First-principles data

Formula, Symmetry, Case, Theory, Result
CaAgAs, Pnma, temperature: 300, DFT-HSE06, "lattice thermal conductivity along the c axis at 300 K (BTE, HSE06) 1.20 W m⁻¹ K⁻¹"
MgCuAu₄, C2/m, -, DFT-r2SCAN, unscreened Drude plasma frequency ħω_p 7.49 eV; lowest principal unscreened plasma frequency 6.75 eV; plasmonic figure of merit −ε′/ε″ at 633 nm 1.7; solar absorptance of an opaque sample 23 %; T_vis of a 10 nm film 41 %; hyperbolic bandwidth 0.00 eV
Sc₄NiRh₂, R-3m, -, DFT-r2SCAN, ratio of absorption cross-section to particle volume for a small sphere suspended in water at wavelengths of 400 to 700 nm 19 μm²/μm³; ratio of absorption cross-section to particle volume for a small sphere suspended in water at wavelengths of 700 to 1350 nm 5.7 μm²/μm³
LaOCl on PbFI, -, -, r²SCAN+rVV10, E_b 9.71 meV/Å^2; interlayer distance 3.54 Å
GdRh₃C, Pm-3m, -, DFT-r2SCAN, average Bader charge of Gd 1.58 e; average Bader charge of Rh -0.26 e; average Bader charge of C -0.80 e
Au₈Al, I4/mmm, -, r²SCAN+rVV10, computed energy gap 0.00 eV
lead diselenide, Fd-3m, -, DFT-PBEsol, computed energy gap 0.00 eV
Na3PbIn3I8, R-3m, -, r²SCAN+rVV10, 6s-projected electron count per Pb site in the occupied bands 2.0; DOS-weighted average of E − E_VBM over occupied Pb 6s states -7.61 eV; 6p-projected electron count per Pb site in the occupied bands 1.6; 5s-projected electron count per In site in the occupied bands 2.0; DOS-weighted average of E − E_VBM over occupied In 5s states -2.88 eV; 5p-projected electron count per In site in the occupied bands 1.0